ZrNi3 [Pm-3m] (no spin) was studied in r²SCAN, where its formation energy equals -0.4 eV/atom.
Within r²SCAN+U, Li<sub>2</sub>NiO<sub>3</sub> [#12] is found to have a formation energy of -1.6 eV/atom.
Within PBE, Ca<sub>2</sub>Au<sub>2</sub>O<sub>5</sub> [#84] is found to have a formation energy of -1.4 eV/atom.
Within r²SCAN+rVV10, CdSe [#63] is found to have a formation energy of -0.6 eV/atom. As measured, CdSe (P63mc) has a formation enthalpy of -144.8 kJ/mol, or -0.7504 eV/atom.